First-principles data

formula & symmetry & functional & result \\
\hline
rhombohedral Ag3 K1 Rb2 Sb2 & R-3m & r2SCAN & cell volume (hexagonal axes) 801.9 Å³; number of formula units Z 3 \\
orthorhombic Ba2 P2 Sn1 & Immm & MACE-MPA-0 (machine-learned potential) & cell volume 288.4 Å³; number of formula units Z 2 \\
orthorhombic Rh2 Se2 Y7 & Imm2 & r2SCAN & cell volume (Z = 2) 553.1 Å³ \\
KCaVO4 & Pna21 & HSE06 & cell volume 539.3 Å³; number of atoms in the cell 28 \\
monoclinic O15 Se1 Zn16 & Cm & r2SCAN & cell volume 786.6 Å³; number of formula units Z 2; volume per atom 12.29 Å³ \\
rhombohedral Li2 O6 Os1 Pt1 & R-3 & PBE & cell volume (hexagonal axes) 305.1 Å³; number of formula units Z 3 \\
Mo2Pt3Ag3 & Amm2 & PBEsol & cell volume (Z = 2) 249.7 Å³; volume per atom 15.61 Å³ \\
tetragonal Ru3 Ti4 W1 & I4/mmm & r2SCAN & cell volume 236.1 Å³; number of atoms in the cell 16; volume per atom 14.76 Å³ \\
monoclinic Al1 B1 N2 & Cm & LDA & cell volume (Z = 4) 134.6 Å³ \\
tetragonal Br1 I1 O2 Y2 & P4mm & r2SCAN+rVV10 & cell volume 131.3 Å³; number of formula units Z 1 \\
trigonal Hg1 Mg1 Se1 Te1 & P3m1 & PBEsol & cell volume 123.6 Å³; number of atoms in the cell 4 \\
rhombohedral Pd4 S1 Se7 & R3 & PBE & cell volume (hexagonal axes) 726.5 Å³; number of formula units Z 3 \\
orthorhombic Al1 In1 N2 & Pmc2_1 & PBE & cell volume 104.8 Å³; number of atoms in the cell 8 \\
Mg2GaSbTe2 & P3m1 & r2SCAN+rVV10 & cell volume 190.5 Å³; number of atoms in the cell 6; volume per atom 31.75 Å³ \\
WMoS2Te2 & Cm & r2SCAN+D3(BJ) & cell volume 266.3 Å³; number of formula units Z 2 \\
1T-titanium diselenide & - & PBE+D3(BJ) & cell volume (Z = 1) 61.51 Å³; volume per atom 20.50 Å³ \\
cubic Sb1 Sc3 Te3 & Pm-3m & r2SCAN+rVV10 & cell volume (Z = 1) 196.1 Å³ \\
tetragonal Au1 Ca1 Ga2 Pd1 & I-4m2 & LDA & cell volume (10 atoms) 185.1 Å³; volume per atom 18.51 Å³ \\
monoclinic S4 Ti1 Zr1 & P2/m & r2SCAN & cell volume 132.5 Å³; number of formula units Z 1 \\
rhombohedral K1 Se2 Y1 & R-3m & HSE06 & cell volume (hexagonal axes) 349.6 Å³; number of formula units Z 3 \\
monoclinic Ni2 W1 & C2/m & PET-OMat-S (machine-learned potential) & cell volume (12 atoms) 149.8 Å³ \\
orthorhombic F5 Pd2 Tl1 & Imma & r2SCAN & cell volume (Z = 4) 516.5 Å³; volume per atom 16.14 Å³ \\
MgFe & P6/mmm & PBEsol & cell volume (Z = 3) 96.60 Å³ \\
monoclinic Mg1 O4 Re1 & P2/c & r2SCAN & cell volume (Z = 2) 130.6 Å³ \\
cubic Mo1 Ni3 & Pm-3n & optB88-vdW & cell volume (8 atoms) 96.91 Å³ \\
Hf2VC2 & R-3m & MS1 & cell volume (hexagonal axes, 15 atoms) 197.1 Å³; volume per atom 13.14 Å³ \\
CeCoAl4 & Cmcm & PET-OMat-S (machine-learned potential) & cell volume 423.6 Å³; number of formula units Z 4 \\
Sc2O2Se & P-3m1 & r2SCAN & cell volume 71.59 Å³; number of atoms in the cell 5 \\
orthorhombic Cd3 Se5 Zn2 & Imm2 & SG4 & cell volume 514.4 Å³; number of formula units Z 2 \\
Sc5Si4 & C2/m & r2SCAN & cell volume (Z = 2) 337.8 Å³; volume per atom 18.77 Å³ \\
tetragonal Ag3 Bi1 Se4 & I-42m & PBEsol & cell volume 437.3 Å³; number of formula units Z 2 \\
tetragonal Ga1 Ni2 Sb1 Zr2 & I-42d & GAM & cell volume 441.4 Å³; number of formula units Z 4 \\